formula; symmetry; theory; result
Cu1 Hf1 In1; P6₃mc; HSE06 hybrid DFT; "volume of the unit cell (Z = 2) 112.6 Å³; volume per atom 18.77 Å³"
L12 ScIr₃; Pm3̄m; r2SCAN meta-GGA; "unit cell volume (4 atoms) 60.16 Å³; volume per atom 15.04 Å³"
Zr2TaFe6; R-3m; r2SCAN meta-GGA; conventional cell volume (hexagonal axes, Z = 6) 780.8 Å³
Rh1 W1 Zr2; P4/mmm; DFT (PBEsol); conventional cell volume (Z = 1) 70.79 Å³
O6 Sr1 Te1 Zr1; P312; HSE06 hybrid DFT; "volume of the conventional unit cell 133.7 Å³; number of atoms in the cell 9; volume per atom 14.86 Å³"
zinc-blende gallium nitride; -; Tersoff (force field); "volume of the conventional unit cell 91.03 Å³; number of atoms in the cell 8; volume per atom 11.38 Å³"
Cd1 Ge1 Rb2 S4; I4̄; AM05; volume of the unit cell (Z = 2) 465.1 Å³
Au4 Cu1 Mn1; P2/m; HISS; "unit-cell volume 99.15 Å³; number of atoms in the cell 6; volume per atom 16.52 Å³"